Simulation summary

We ran HSE06 on a Ga-on-Si substitution (Ga_Si) (4-fold site) in Sr₂Pd₄CuSi₃ [P-4m2] (1 of 12 replaced) and found that its density of states within about 0.4 eV of the Fermi energy is 0.411 states/eV per atom.
When a neutral O monovacancy (V_O) (site 3 of 3) in Ba₂Cu₃O₅ [Cmmm] (50 atoms/cell) is calculated with rMS-RPBEl, the density of states within about 0.4 eV of the Fermi energy is 0.250 states/eV per atom.
When Nb₅V₅Pd₂ [Pmma] (superlattice with 2/2 periodicity) is calculated with PBEsol, the density of states within about 0.4 eV of the Fermi energy is 1.069 states/eV per atom.
When a neutral Y-on-Pt antisite (4-fold site) in Y2FePt3Ge4 [P-4m2] (30-atom cell) is calculated with PBEsol, the density of states within about 0.4 eV of the Fermi energy is 0.606 states/eV per atom, the spin polarisation near the Fermi level is -20.95 % and the maximum site-projected spin moment is 1.647 μ_B.
When Sc₂ZrPd₂Pt [Immm] is calculated with HSE06, the density of states within about 0.4 eV of the Fermi energy is 0.393 states/eV per atom and the highest Γ-point phonon frequency of the simulation cell is 232.2 1/cm.
We ran LAK on Fe₁₂Si₅ [R32] and found that its density of states within about 0.4 eV of the Fermi energy is 0.461 states/eV per atom, its spin polarisation near the Fermi level is -50.31 % and its maximum site-projected spin moment is 2.843 μ_B.
When Si₄Ge₃C [P-43m] is calculated with LAK, the density of states within about 0.4 eV of the Fermi energy is 0.046 states/eV per atom.
When a neutral Cu monovacancy (V_Cu) (site 2 of 2) in Ni₃Cu₄ [I4/mmm] (35 atoms/cell) is calculated with r²SCAN, the density of states within about 0.4 eV of the Fermi energy is 0.805 states/eV per atom and the maximum site-projected spin moment is 0.692 μ_B.
When a neutral Ni vacancy (11-fold site) in Ni6HfGe4 [P-6m2] (33-atom cell) is calculated with HSE06, the density of states within about 0.4 eV of the Fermi energy is 0.359 states/eV per atom.
When Ta4CoCu3Al4 [Amm2] (at 10 GPa) is calculated with PBEsol, the density of states within about 0.4 eV of the Fermi energy is 0.708 states/eV per atom.
We ran HSE06 on a neutral Ni-on-Cu antisite defect (Ni_Cu) (next to 4 Al, 6 Cu and 2 Ni) in NiCu₅Al₂ [P4/mmm] (32 atoms/cell) and found that its density of states within about 0.4 eV of the Fermi energy is 0.286 states/eV per atom.
We ran PBEsol on a neutral Ge monovacancy (V_Ge) in Si₄C₃Ge [Amm2] (32 atoms/cell) and found that its density of states within about 0.4 eV of the Fermi energy is 0.125 states/eV per atom.